[r²SCAN] GaLa2N3 (C2/c, #15), T = 300 K: lattice thermal conductivity along the a axis = 2.7 W m-1 K-1, lattice thermal conductivity κ_l in the b direction = 2.6 W m-1 K-1, lattice part of the thermal conductivity along c = 2.8 W m-1 K-1
[r²SCAN] Sn2AlBa3O9 (P-3m1, #164): hyperbolic bandwidth = 0.00 eV, average interband ε₂ between 800 and 2500 nm = 1.6
[r²SCAN+rVV10] PbIn2CdAs4 (I-42m, #121), (103) surface plane: surface ionisation energy = 4.9 eV
[r²SCAN] Sn3ZnIr2Ca2 (Cm, #8): ε_2 at 0.5 eV excluding the intraband (Drude) term = 55, ε_2 at 0.75 eV excluding the intraband (Drude) term = 40, ε_2 at 1 eV excluding the intraband (Drude) term = 24, ε_2 at 1.25 eV excluding the intraband (Drude) term = 19, ε_2 at 1.5 eV excluding the intraband (Drude) term = 19, ε_2 at 2 eV excluding the intraband (Drude) term = 12